SrPtIrO$_6$ (P312, no. 149) was studied in r2SCAN, where its mean atoms-in-molecules (AIM) charge on Sr equals 1.71 e, its mean atoms-in-molecules (AIM) charge on Pt equals 1.71 e, its mean atoms-in-molecules (AIM) charge on Ir equals 2.20 e and its mean atoms-in-molecules (AIM) charge on O equals -0.94 e.
Within r2SCAN+U, Cs$_3$SrNi$_2$F$_9$ (P$\bar{3}$m1, no. 164) is found to have a T$_N$ of 29 K, a mean-field ordering temperature of 81 K, a Weiss temperature θ$_W$ of -83 K, a total magnon bandwidth W$_{mag}$ of 21 meV and a maximum magnon velocity of 7.9 km/s.
C12H16N2O5 (P-1) was studied in r2SCAN+rVV10, where its occupation n_2p per N atom equals 3.9 and its VBM-referenced center of mass of the occupied N 2p partial DOS equals -4.93 eV.
Within r2SCAN, La$_2$Rh$_2$Ga (Immm, no. 71) is found to have a K$_0$ of 93 GPa.